AlIn3Ba (I4mm) / PBEsol / cell volume V (Z = 2) 274.0 Å³ / volume per atom 27.40 Å³
Rh8PdPt (P4/m) / r2SCAN+SOC / volume of the conventional unit cell 140.0 Å³ / number of atoms in the cell 10 / volume per atom 14.00 Å³
RhInLi2O4 (P2/m) / PBEsol / cell volume V (8 atoms) 80.37 Å³
MgCaNH (I41md) / LDA / cell volume V (16 atoms) 207.0 Å³
Sn2NbS6 (P-31m) / r2SCAN+rVV10 / volume of the conventional unit cell (9 atoms) 203.0 Å³
MoSi2-type PdZr2 / PBEsol / unit cell volume (6 atoms) 116.5 Å³
PbSn2S2Se (Cmc21) / HSE06 / volume of the unit cell 673.3 Å³ / number of atoms in the cell 24 / volume per atom 28.06 Å³
PbAuNi2 (P4/mmm) / PBEsol / volume of the unit cell 60.06 Å³ / number of formula units Z 1
Sn4Ga3MgBa2 (P-4m2) / r²SCAN / conventional cell volume 278.5 Å³ / number of atoms in the cell 10 / volume per atom 27.85 Å³
Eu2Cl5 (C2/c) / r2SCAN+rVV10 / unit cell volume (Z = 4) 698.9 Å³ / volume per atom 24.96 Å³
Ge2SSe (Pmc21) / rev-vdW-DF2 / unit cell volume (8 atoms) 178.7 Å³
Au4AgCuAl2 (R-3m) / PET-OMat-S (machine-learned potential) / cell volume V (hexagonal axes) 392.1 Å³ / number of atoms in the cell 24